Computed values

According to r2SCAN meta-GGA, LaCuSi (P63/mmc) has a phonon-limited resistivity at room temperature along the most conductive direction (r2SCAN, with any spin-orbit correction) of 37.17 μΩ cm. At the r2SCAN meta-GGA level, ScNi$_4$As$_2$ (#136) shows a phonon-limited resistivity at room temperature along the most conductive direction (r2SCAN, with any spin-orbit correction) of 21.32 μΩ cm. At the r2SCAN meta-GGA level, ScTiBe$_2$Ge$_2$ (#164) (spin-orbit: if heavy) shows a phonon-limited resistivity at room temperature along the most conductive direction (r2SCAN, with any spin-orbit correction) of 17.82 μΩ cm, a ρ$_{max}$/ρ$_{min}$ over directions (r2SCAN, SOC-corrected where applicable) of 1.27, an electrical resistivity due to phonon scattering at 77 K in the Ziman approximation, using r2SCAN with any correction for spin-orbit interaction of 1.86 μΩ cm, a relative increase in electron-phonon resistivity with temperature at room temperature in r²SCAN (spin-orbit correction included, if any) of 0.406 % per K, a Drude momentum relaxation time of electrons at room temperature in r2SCAN, with any spin-orbit coupling correction included of 15.7 fs and a Drude plasma energy at the r2SCAN level, with any correction for the spin-orbit interaction of 4.04 eV.